Computed values

Within DFT-r2SCAN, Ca8BiPTe4Br2 (space group C222) is found to have a unit cell volume (Z = 2) of 990.6 Å³ and a volume per atom of 30.96 Å³.
CoAuIn3 (space group P3m1) was studied in MACE-MPA-0 (machine-learned potential), where its unit cell volume (Z = 1) equals 100.5 Å³ and its volume per atom equals 20.11 Å³.
Within DFT-PBE, Ge2BiIn3Se8 (space group C222) is found to have a unit cell volume of 740.2 Å³, a number of formula units Z of 2 and a volume per atom of 26.44 Å³.
phosphorus (P) (space group Pmna) was studied in r2SCAN+D3(BJ) (remark: doubtful: it relaxed to a cell whose proportions differ from the given one's by over 8%), where its unit cell volume (4 atoms) equals 82.03 Å³.
HfVO4 (space group P21/c) was studied in DFT-PBEsol, where its unit cell volume equals 131.7 Å³ and its number of formula units Z equals 2.
Cs2NiAs2 (space group P2_1/c) was studied in DFT-r2SCAN, where its unit cell volume equals 402.0 Å³ and its number of formula units Z equals 2.
LaRuC2 (space group P4_1) was studied in DFT-r2SCAN, where its unit cell volume (16 atoms) equals 240.3 Å³ and its volume per atom equals 15.02 Å³.
MgNi2O4 (space group I4_1/amd) was studied in r2SCAN+U, where its unit cell volume equals 278.9 Å³, its number of formula units Z equals 4 and its volume per atom equals 9.960 Å³.
BaY2O2 (space group I4/mmm) was studied in DFT-PBEsol, where its unit cell volume equals 279.2 Å³ and its number of atoms in the cell equals 10.
Within DFT-PBE, Y4P3F3 (space group P2/m) is found to have a unit cell volume (10 atoms) of 221.9 Å³ and a volume per atom of 22.19 Å³.
Within PW91, MgZnO2 (space group P3m1) is found to have a unit cell volume of 49.30 Å³, a number of atoms in the cell of 4 and a volume per atom of 12.33 Å³.
Within r2SCAN+rVV10, MoS3 (space group Ama2) is found to have a unit cell volume of 445.6 Å³ and a number of formula units Z of 4.
AlSiTe (space group C2/m) was studied in DFT (LDA), where its unit cell volume equals 312.6 Å³ and its number of formula units Z equals 4.
Within PET-OMAD-S (machine-learned potential), In10N2AsP5Sb2 (space group Pm) is found to have a unit cell volume (20 atoms) of 502.4 Å³.
Cs2US4 (space group I4/mmm) was studied in r2SCAN+rVV10, where its unit cell volume (14 atoms) equals 462.0 Å³.
half-Heusler lithium zinc nitride was studied in DFT-r2SCAN, where its unit cell volume (Z = 4) equals 115.6 Å³.